## LiAl₃B₈ (P6/mmm)
r2SCAN results
cell volume V (Z = 1): 100.1 Å³

## YMoN₃ (Cmcm)
PBEsol results
cell volume V: 264.8 Å³
number of formula units Z: 4

## ReSbO₆ (Fm-3m)
r2SCAN results
cell volume V: 435.8 Å³
number of atoms in the cell: 32
volume per atom: 13.62 Å³

## Mg₂Ti(CN₂)N₂ (P6₃/mmc)
r2SCAN+rVV10 results
cell volume V (16 atoms): 159.0 Å³
volume per atom: 9.940 Å³

## CSi2 (Imm2)
r2SCAN results
cell volume V: 154.9 Å³
number of formula units Z: 4

## stannite Ag₂CoSnS₄
r2SCAN results
remark: not the ground state
cell volume V (Z = 2): 360.1 Å³
volume per atom: 22.50 Å³

## AlAg (R-3m)
EAM (force field) results
remark: doubtful: it relaxed to a cell whose proportions differ from the given one's by over 8%
cell volume V (hexagonal axes, 6 atoms): 99.87 Å³

## NiRuPt₂ (I4/mmm)
r2SCAN results
cell volume V: 109.7 Å³
number of formula units Z: 2

## EuPd₂Si₂ (I4/mmm)
r2SCAN results
cell volume V (10 atoms): 177.8 Å³

## chalcopyrite In₀.₅Ga₀.₅As
PBEsol results
cell volume V (16 atoms): 404.3 Å³

## beta-Sn₃N₄
PBE results
cell volume V: 243.9 Å³
number of atoms in the cell: 14
volume per atom: 17.42 Å³

## OsIr (P4/mmm)
r2SCAN results
cell volume V (Z = 1): 28.20 Å³
volume per atom: 14.10 Å³